First-principles data

AgMnP (space group P6̄2m, hexagonal) by MACE-MPA-0 (machine-learned potential) (remark: not the ground state) → unit cell volume 148.0 Å³, number of formula units Z 3